r2SCAN run on CaLaMg [P4/nmm] finished: mean Bader basin volume (Ca) = 22.4 Å³, mean Bader basin volume (La) = 35.5 Å³, mean Bader basin volume (Mg) = 45.3 Å³
r2SCAN run on La2MgPd4As3 [#115] finished: mean Bader basin volume (La) = 21.8 Å³, mean Bader basin volume (Mg) = 6.4 Å³, mean Bader basin volume (Pd) = 21.2 Å³, mean Bader basin volume (As) = 21.1 Å³
r2SCAN run on Y5Sc4Pt4 [#87] finished: mean Bader basin volume (Y) = 18.7 Å³, mean Bader basin volume (Sc) = 13.9 Å³, mean Bader basin volume (Pt) = 38.2 Å³
r2SCAN run on VNiRhIr [Pmmm] finished: mean Bader basin volume (V) = 8.8 Å³, mean Bader basin volume (Ni) = 10.6 Å³, mean Bader basin volume (Rh) = 14.8 Å³, mean Bader basin volume (Ir) = 17.1 Å³